Simulation summary

Calculations on amorphous As29Te56Se15 with r2SCAN+rVV10 (remark: a learned potential made the glass; this method failed its lab check; its conductivities tend to be low) yield a Allen-Feldman thermal conductivity (600 K) of 0.132 W/(m K). With r2SCANh, we obtain for half-Heusler yttrium platinum antimonide a lattice constant a of 6.569 Å. In experiments on it, a = 6.538 Å (MgAgAs type). With r2SCAN, we obtain for Cu2FeGeS4 (#31) a formation energy of -0.5 eV/atom. With r2SCAN, we obtain for migration of the Be interstitial in rutile germanium dioxide (#136) (+2 charge state) a migration barrier (along [0 0 1]) of 0.61 eV and a upper bound on the migration barrier (in all three dimensions) of 2.54 eV. With Boltzmann equation in r2SCAN, we obtain for GaAl3As4 (#215) a share of the lattice thermal conductivity that is tunnelling between modes at 300 K by the Boltzmann equation in r2SCAN of 1.00 %, a ratio of the best direction's lattice thermal conductivity to the worst's at 300 K by the Boltzmann equation in r2SCAN of 1.00, a lattice thermal conductivity in its worst direction at 300 K by the Boltzmann equation in r2SCAN of 48.48 W/(m K), a mean width of the phonons, as a share of their frequency, at 300 K by the Boltzmann equation in r2SCAN of 0.30 % and a mean lattice thermal conductivity at 300 K by the Boltzmann equation in r2SCAN of 48.48 W/(m K). Calculations on cubic zinc sulfide (110) with a Nb4AlC3 (0001) overlayer with r2SCAN+rVV10 with HSE06 band edges (remark: this method failed a lab check: a barrier's change between two metals on one substrate) yield an electron barrier of 0.851 eV and a hole barrier of 2.55 eV. With MACE-MPA-0 (machine-learned potential), we obtain for Ti2N2Se (#164) a volume of 13 Å³/atom. Calculations on K2Ti2F4Br3Cl (I4mm) with r2SCAN yield a volume of 22 Å³/atom. Calculations on barium triselenide (#7) with r2SCAN+rVV10 yield an energy above hull of 60 meV/atom, a cohesive energy of 3.79 eV/atom and a density of 4.92 g/cm³. As measured, BaSe3 (BaS3 type, P-421m) has a density of 5.52 g/cm³ (X-ray powder diffraction). With r2SCAN+rVV10, we obtain for Ba2Ag2Te3 (#12) a formation energy of -1.2 eV/atom. Calculations on Cd4SeS3 (R3m) with r2SCAN+rVV10 yield a formation energy of -0.8 eV/atom. Calculations on In3Ga7 (#12) with r2SCAN yield an electrons per atom (filled shells, In 5s) of 1.2, a band centre from the Fermi level (filled shells, In 5s) of -4.66 eV, an electrons per atom (filled shells, In 5p) of 1.6, a band centre from the Fermi level (filled shells, In 5p) of -3.80 eV, an electrons per atom (filled shells, Ga 4s) of 1.2 and a band centre from the Fermi level (filled shells, Ga 4s) of -5.70 eV. With r2SCAN with HSE06 band edges, we obtain for antisite Al on the Ga sublattice in GaAlF6 (#148) (in the growth that favours it most) (remark: Its formation energy is below zero at every Fermi level, so either the crystal takes up this defect in bulk, or a competing phase that would limit it isn't listed) a formation energy with Fermi level in mid gap of -0.12 eV. With r2SCAN+rVV10 with HSE06 band edges, we obtain for vanadium replacing Sc in BiScTe3 (#160) (in the growth that favours it most) a formation energy with Fermi level at valence band top (charge +2) of 1.45 eV, a formation energy with Fermi level at valence band top (charge +1) of 0.82 eV, a formation energy with Fermi level at valence band top (charge 0) of 0.59 eV and a formation energy with Fermi level at valence band top (charge -1) of 0.83 eV. Calculations on LuPtP (#187) with PET-OMAD-S (machine-learned potential) yield a volume of 18 Å³/atom. With r2SCAN, we obtain for spinel CdCr2S4 (Fd-3m) (at 600 K) a frequency below which heat is carried in 100 nm grains (50%) of 71 cm-1 and a frequency below which heat is carried in 100 nm grains (90%) of 199 cm-1.